DFT results

Task: estimate the r2SCAN result for Ga2Pd3Y (P63/mmc, #194).
Answer: mean Bader basin volume V_Bader of Y 14.7 Å³, mean Bader basin volume V_Bader of Pd 19.5 Å³ and mean Bader basin volume V_Bader of Ga 14.7 Å³

Q: What does r2SCAN+U give for KTiF4 (Pnma)?
A: The mean Bader basin volume V_Bader of K is 19.2 Å³, the mean Bader basin volume V_Bader of Ti is 8.1 Å³ and the mean Bader basin volume V_Bader of F is 15.7 Å³.

Q: What does r2SCAN give for CuLaGe3 (P2/m, #10)?
A: The mean Bader basin volume V_Bader of La is 22.0 Å³, the mean Bader basin volume V_Bader of Cu is 14.6 Å³ and the mean Bader basin volume V_Bader of Ge is 21.4 Å³.

Q: What does r2SCAN give for URhKS3 (Cmcm, #63)?
A: The mean Bader basin volume V_Bader of K is 20.7 Å³, the mean Bader basin volume V_Bader of Rh is 18.1 Å³, the mean Bader basin volume V_Bader of U is 18.2 Å³ and the mean Bader basin volume V_Bader of S is 26.8 Å³.

Q: What does r2SCAN give for IrZr2CaO8 (Cmmm, #65)?
A: The mean Bader basin volume V_Bader of Ca is 11.2 Å³, the mean Bader basin volume V_Bader of Zr is 10.5 Å³, the mean Bader basin volume V_Bader of Ir is 10.6 Å³ and the mean Bader basin volume V_Bader of O is 13.8 Å³.

Q: What does r2SCAN+rVV10 give for SnCuNaCl6 (P-31c, #163)?
A: The mean Bader basin volume V_Bader of Na is 9.3 Å³, the mean Bader basin volume V_Bader of Cu is 11.9 Å³, the mean Bader basin volume V_Bader of Sn is 12.7 Å³ and the mean Bader basin volume V_Bader of Cl is 29.4 Å³.

Task: estimate the r2SCAN result for CuCaP (I41md, #109).
Answer: mean Bader basin volume V_Bader of Ca 13.3 Å³, mean Bader basin volume V_Bader of Cu 16.8 Å³ and mean Bader basin volume V_Bader of P 25.2 Å³

Q: What does r2SCAN give for HfRb2O3 (Cmcm, #63)?
A: The mean Bader basin volume V_Bader of Rb is 25.4 Å³, the mean Bader basin volume V_Bader of Hf is 11.5 Å³ and the mean Bader basin volume V_Bader of O is 17.8 Å³.

Q: What does r2SCAN+rVV10 give for LaLi3I6 (C2, #5)?
A: The mean Bader basin volume V_Bader of Li is 4.3 Å³, the mean Bader basin volume V_Bader of La is 22.7 Å³ and the mean Bader basin volume V_Bader of I is 51.1 Å³.

Q: What does r2SCAN give for Sr3Zn2Si2 (C2/m)?
A: The mean Bader basin volume V_Bader of Sr is 21.1 Å³, the mean Bader basin volume V_Bader of Zn is 26.2 Å³ and the mean Bader basin volume V_Bader of Si is 36.0 Å³.

Task: estimate the r2SCAN result for BaSrAg (Pbca).
Answer: mean Bader basin volume V_Bader of Ba 41.2 Å³, mean Bader basin volume V_Bader of Sr 30.1 Å³ and mean Bader basin volume V_Bader of Ag 57.2 Å³

Task: estimate the r2SCAN+rVV10 result for RuOCl2 (Immm, #71).
Answer: mean Bader basin volume V_Bader of Ru 12.0 Å³, mean Bader basin volume V_Bader of O 12.4 Å³ and mean Bader basin volume V_Bader of Cl 24.1 Å³

Q: What does r2SCAN+U give for K4NaNp3O8 (R-3m)?
A: The mean Bader basin volume V_Bader of K is 19.2 Å³, the mean Bader basin volume V_Bader of Na is 8.6 Å³, the mean Bader basin volume V_Bader of Np is 17.8 Å³ and the mean Bader basin volume V_Bader of O is 16.4 Å³.

Q: What does r2SCAN give for AgMnS2 (P63/mmc)?
A: The mean Bader basin volume V_Bader of Ag is 24.7 Å³, the mean Bader basin volume V_Bader of Mn is 9.9 Å³ and the mean Bader basin volume V_Bader of S is 22.9 Å³.

Task: estimate the r2SCAN+rVV10 result for HfAg2KCl8 (P-1, #2).
Answer: mean Bader basin volume V_Bader of K 22.0 Å³, mean Bader basin volume V_Bader of Ag 20.9 Å³, mean Bader basin volume V_Bader of Hf 11.4 Å³ and mean Bader basin volume V_Bader of Cl 29.0 Å³

Q: What does r2SCAN give for Pt2La3Ge4 (C2/m, #12)?
A: The mean Bader basin volume V_Bader of La is 22.3 Å³, the mean Bader basin volume V_Bader of Pt is 25.1 Å³ and the mean Bader basin volume V_Bader of Ge is 21.8 Å³.